Computed values

formula; space group; functional; result
Al6AgCu5; P2/m, monoclinic; r²SCAN; "electric field gradient (EFG) V_zz at silver nuclei -2.07 ×10²¹ V/m²; η_Q(Ag) 0.89"
MgSc4Sb5; Immm, orthorhombic; r²SCAN+rVV10; "electric field gradient (EFG) V_zz at magnesium nuclei -0.31 ×10²¹ V/m²; η_Q(Mg) 0.24; Mg quadrupolar coupling magnitude 1.49 MHz; Mg NQR frequency ν_NQR (highest line) 0.443 MHz"
Al5Cu4Pd; P4/mmm, tetragonal; r²SCAN; "electric field gradient (EFG) V_zz at palladium nuclei 0.37 ×10²¹ V/m²; η_Q(Pd) 0.00; Pd quadrupolar coupling magnitude 5.91 MHz; Pd NQR frequency ν_NQR (highest line) 1.77 MHz"
Ba2ZnN2; I4/mmm; r²SCAN; "electric field gradient (EFG) V_zz at barium nuclei 16.1 ×10²¹ V/m²; η_Q(Ba) 0.00; Ba quadrupolar coupling magnitude 92.0 MHz; Ba NQR frequency ν_NQR (highest line) 46.0 MHz; electric field gradient (EFG) V_zz at zinc nuclei -20.5 ×10²¹ V/m²; η_Q(Zn) 0.00"
Sn2Ag4Sr; P42/mnm, tetragonal; r²SCAN; "electric field gradient (EFG) V_zz at tin nuclei -9.21 ×10²¹ V/m²; η_Q(Sn) 0.75"
HgNa2F4; I41/amd, tetragonal; r²SCAN; "electric field gradient (EFG) V_zz at sodium nuclei 0.76 ×10²¹ V/m²; η_Q(Na) 0.80; Na quadrupolar coupling magnitude 1.92 MHz; Na NQR frequency ν_NQR (highest line) 1.06 MHz; electric field gradient (EFG) V_zz at fluorine nuclei 6.42 ×10²¹ V/m²; η_Q(F) 0.28"
Zr4NiRu3; Pmmm; r²SCAN; "electric field gradient (EFG) V_zz at nickel nuclei -2.64 ×10²¹ V/m²; η_Q(Ni) 0.08; Ni quadrupolar coupling magnitude 10.3 MHz; Ni NQR frequency ν_NQR (highest line) 5.17 MHz"
Ti2AcNaO6; Imm2, orthorhombic; r²SCAN; "electric field gradient (EFG) V_zz at titanium nuclei -0.21 ×10²¹ V/m²; η_Q(Ti) 0.80; Ti quadrupolar coupling magnitude 1.25 MHz; Ti NQR frequency ν_NQR (highest line) 0.250 MHz"